DFT results

double perovskite Ba2LuNbO6, conduction-band electrons by r2SCAN + spin-orbit coupling → Seebeck coefficient at 600 K and a carrier concentration of 1e+18 cm⁻³ -736 uV/K, Seebeck coefficient at 600 K and a carrier concentration of 1e+19 cm⁻³ -538 uV/K, Seebeck coefficient at 600 K and a carrier concentration of 1e+20 cm⁻³ -340 uV/K, Seebeck coefficient at 600 K and a carrier concentration of 1e+21 cm⁻³ -148 uV/K